At the r2SCAN level, K3BiO4 [P-1, no. 2] shows a phonon contribution to the entropy (T = 50 K) of 27.2 J/(mol K), a phonon contribution to the entropy (T = 100 K) of 82.4 J/(mol K), a phonon contribution to the entropy (T = 200 K) of 173.6 J/(mol K), a phonon contribution to the entropy (T = 298 K) of 239.2 J/(mol K), a phonon contribution to the entropy (T = 600 K) of 368.0 J/(mol K) and a phonon contribution to the entropy (T = 1000 K) of 467.2 J/(mol K).
According to r2SCAN, TiTa6Ru2 [C2/m, no. 12] has an energy above the hull (EAH) of 41 meV/atom, an atomization energy per atom of 7.52 eV/atom, a DOS at EF of 0.61 per eV per atom, an unrenormalised electronic heat capacity coefficient of 12.87 mJ/(mol K²), a mass density of 14.75 g/cc and a formation energy per atom including spin-orbit coupling of -0.305 eV/atom.
At the PBEsol+DMFT level, AuPd2 [I4/mmm, no. 139] shows a coefficient of the T-linear term in the electronic heat capacity of 9.417 mJ/(mol K²).
According to PBEsol+DMFT, a Mo2IrNiGe2(001) slab [P-4m2, no. 115] (12.6 Å thick) has a coefficient of the T-linear term in the electronic heat capacity of 36.108 mJ/(mol K²).
According to PBEsol+DMFT, Sc2TiO [P63/mmc, no. 194] (+2% biaxial strain parallel to (0001)) has a coefficient of the T-linear term in the electronic heat capacity of 9.372 mJ/(mol K²).
At the PBEsol+DMFT level, the (10-11) surface of V2WMo2 [R-3m] (3.6 Å film) shows a coefficient of the T-linear term in the electronic heat capacity of 29.230 mJ/(mol K²).
According to r2SCAN, La2TiRh3Ge4 [P-4m2, no. 115] has an energy above the hull (EAH) of 67 meV/atom, an atomization energy per atom of 5.31 eV/atom, a DOS at EF of 0.68 per eV per atom, an unrenormalised electronic heat capacity coefficient of 16.1 mJ/(mol K²) and a mass density of 8.01 g/cc.
According to PBEsol+DMFT, FePd2Se2 [Ibam, no. 72] has a coefficient of the T-linear term in the electronic heat capacity of 9.135 mJ/(mol K²).
According to PBEsol, MoNi3 [Pm-3n] has a wavenumber of the lowest-lying optical phonon at the Brillouin zone centre (negative if imaginary) of 107.9 cm⁻¹, a directionally averaged linear coefficient of thermal expansion (CTE) at 300 K of 9.377 ×10⁻⁶ K⁻¹, a thermodynamic Grüneisen parameter γth at 300 K of 2.160, a constant-pressure heat capacity at 300 K of 93.72 J/(mol K) and a standard entropy at 298.15 K of 124.92 J/(mol K).
According to r2SCAN, Sr2Ir2Zn3Ga [Cm, no. 8] has an energy above the hull (EAH) of 44 meV/atom, an atomization energy per atom of 3.56 eV/atom, a DOS at EF of 0.49 per eV per atom, an unrenormalised electronic heat capacity coefficient of 9.28 mJ/(mol K²), a mass density of 8.06 g/cc and a formation energy per atom including spin-orbit coupling of -0.406 eV/atom.
According to r2SCAN, Zr2Ti [P-62m, no. 189] has an energy above the hull (EAH) of 64 meV/atom, an atomization energy per atom of 5.29 eV/atom, a DOS at EF of 0.63 per eV per atom, an unrenormalised electronic heat capacity coefficient of 4.44 mJ/(mol K²) and a mass density of 5.92 g/cc.
According to r2SCAN, Sr2AuAs [Fm-3m, no. 225] has a wavenumber of the lowest-lying optical phonon at the Brillouin zone centre (negative if imaginary) of 64.61 cm⁻¹, a directionally averaged linear coefficient of thermal expansion (CTE) at 300 K of 17.97 ×10⁻⁶ K⁻¹, a thermodynamic Grüneisen parameter γth at 300 K of 1.715, a constant-pressure heat capacity at 300 K of 100.64 J/(mol K) and a standard entropy at 298.15 K of 191.28 J/(mol K).
At the r²SCAN, harmonic level, ZnGa2GeP4 [I-4, no. 82] shows a band-edge frequency ratio f_upper/f_lower of the first phononic bandgap calculated with r2SCAN (1 if no gap exists) of 1.31, an E_ZPE (r2SCAN) of 46.2 meV/atom and a vibrational contribution to the entropy at 298 K using the r²SCAN functional of 206.4 J/(mol K).
According to r²SCAN+rVV10, Sr12As5N2 [C2/m, no. 12] has an energy above the hull (EAH) of 74 meV/atom, an atomization energy per atom of 3.61 eV/atom, a DOS at EF of 0.22 per eV per atom, an unrenormalised electronic heat capacity coefficient of 9.7 mJ/(mol K²) and a mass density of 3.89 g/cc.
At the PBEsol+DMFT level, Na2VS2F [C2/m, no. 12] shows a coefficient of the T-linear term in the electronic heat capacity of 11.850 mJ/(mol K²).
At the r²SCAN+U level, rhombohedral LaNiO3 shows a heat capacity at constant volume (50 K) of 16.5 J/(mol K), a heat capacity at constant volume (100 K) of 45.0 J/(mol K), a heat capacity at constant volume (200 K) of 85.5 J/(mol K), a heat capacity at constant volume (298 K) of 103.0 J/(mol K), a heat capacity at constant volume (600 K) of 118.5 J/(mol K) and a heat capacity at constant volume (1000 K) of 122.5 J/(mol K).
At the r2SCAN level, Rh6PdPt5 [Immm, no. 71] shows an energy above the hull (EAH) of 29 meV/atom, an atomization energy per atom of 5.43 eV/atom, a DOS at EF of 1.64 per eV per atom, an unrenormalised electronic heat capacity coefficient of 46.3 mJ/(mol K²), a mass density of 16.25 g/cc and a formation energy per atom including spin-orbit coupling of -0.011 eV/atom.
According to r2SCAN, UAu2Al2 [P4/nmm, no. 129] has an energy above the hull (EAH) of 0.0 meV/atom, an atomization energy per atom of 4.43 eV/atom, a DOS at EF of 0.62 per eV per atom, an unrenormalised electronic heat capacity coefficient of 7.35 mJ/(mol K²), a mass density of 11.44 g/cc and a formation energy per atom including spin-orbit coupling of -0.563 eV/atom.
According to PBEsol+DMFT, HfTiMoCo [P4mm, no. 99] has a coefficient of the T-linear term in the electronic heat capacity of 12.824 mJ/(mol K²).
According to PBEsol+DMFT, ZrTiSi2 [Pmn21, no. 31] has a coefficient of the T-linear term in the electronic heat capacity of 2.800 mJ/(mol K²).
According to r2SCAN, La2PdPt4Sb3 [P-4m2, no. 115] has an energy above the hull (EAH) of 40 meV/atom, an atomization energy per atom of 5.17 eV/atom, a DOS at EF of 0.45 per eV per atom, an unrenormalised electronic heat capacity coefficient of 10.7 mJ/(mol K²), a mass density of 11.52 g/cc and a formation energy per atom including spin-orbit coupling of -0.913 eV/atom.
According to PBEsol+DMFT, a (100) slab of Ti2Pd2Ag (~15 Å thick, indexed on the ordered crystal's axes) has a coefficient of the T-linear term in the electronic heat capacity of 19.395 mJ/(mol K²).
According to r²SCAN+U, SrMnIrO6 [P312, no. 149] has a phonon contribution to the entropy (T = 50 K) of 14.4 J/(mol K), a phonon contribution to the entropy (T = 100 K) of 45.9 J/(mol K), a phonon contribution to the entropy (T = 200 K) of 112.5 J/(mol K), a phonon contribution to the entropy (T = 298 K) of 171.9 J/(mol K), a phonon contribution to the entropy (T = 600 K) of 305.1 J/(mol K) and a phonon contribution to the entropy (T = 1000 K) of 414.0 J/(mol K).
At the r2SCAN level, Pd5InSn [P4/mmm] shows an energy above the hull (EAH) of 43 meV/atom, an atomization energy per atom of 4.22 eV/atom, a DOS at EF of 0.26 per eV per atom, an unrenormalised electronic heat capacity coefficient of 4.27 mJ/(mol K²), a mass density of 10.5 g/cc and a formation energy per atom including spin-orbit coupling of -0.481 eV/atom.